Computed values

BLYP run on LiRh₂As [Fm-3m] finished: unit cell volume = 226.4 Å³, number of formula units Z = 4